DFT results

Within DFT (r2SCAN), MgPd2Si in Cmcm, orthorhombic is found to have a mean Bader basin volume (Mg) of 5.7 Å³, a mean Bader basin volume (Pd) of 21.1 Å³ and a mean Bader basin volume (Si) of 13.3 Å³.
Ba2SrAl2Sn2 in Immm, orthorhombic was studied in DFT (r2SCAN), where its mean Bader basin volume (Ba) equals 32.9 Å³, its mean Bader basin volume (Sr) equals 22.9 Å³, its mean Bader basin volume (Al) equals 23.5 Å³ and its mean Bader basin volume (Sn) equals 51.4 Å³.
Within r2SCAN+U, BiCoSnO5 in C2/c, monoclinic is found to have a mean Bader basin volume (Bi) of 18.1 Å³, a mean Bader basin volume (Co) of 9.8 Å³, a mean Bader basin volume (Sn) of 9.9 Å³ and a mean Bader basin volume (O) of 13.8 Å³.
Within r2SCAN+rVV10, CuAuAl2Te4 in Pmn21 is found to have a mean Bader basin volume (Cu) of 16.8 Å³, a mean Bader basin volume (Au) of 28.6 Å³, a mean Bader basin volume (Al) of 8.7 Å³ and a mean Bader basin volume (Te) of 40.7 Å³.